- Cd3S2Te (Cm), +1.5% biaxial strain in the (001) plane: GW (G0W0@PBEsol) calculated smallest direct gap 1.056 eV
- La-Ru-Sn compound La9Ru2Sn3 (No. 164): PBEsol calculated band gap 0.00 eV
- Rb2LaPaS4 (rubidium lanthanum protactinium sulfide) (No. 10): r2SCAN+rVV10 states at the Fermi level 0.41 per eV per atom
- Y-Sc-In compound Y2ScIn (No. 44): r2SCAN states at the Fermi level per eV per atom of its element (Y 4d) 1.01, states at the Fermi level per eV per atom of its element (Sc 3d) 1.01, states at the Fermi level per eV per atom of its element (In 5s) 0.009, states at the Fermi level per eV per atom of its element (In 5p) 0.36